Simulation summary

Calculations on P63mc BeO(10-10) on I4/mmm Bi2O2Se(112) with r²SCAN+rVV10 with HSE06 band edges yield a valence offset (film less substrate) of -2.96 eV and a conduction offset (film less substrate) of 5.69 eV.
Calculations on a film of ZnSiAs₂ (101) on monoclinic Ga₂O₃ (100) with r²SCAN+rVV10 with HSE06 band edges yield a valence offset (film less substrate) of 2.73 eV and a conduction offset (film less substrate) of 0.252 eV.